{"compound": "copper hafnium selenide Cu₂HfSe₃", "space_group": "C2/m, no. 12", "system": "Gd substituting for Cu, 4i Wyckoff site with reduced coordinates (0.29, 0, 0.56)", "method": "r2SCAN with HSE06 band edges", "remark": "4f levels left out", "(1+/2+) charge transition level below the CBM [eV]": 0.23, "(0/1+) charge transition level above the VBM [eV]": 1.21, "(0/1+) charge transition level below the CBM [eV]": 0.06}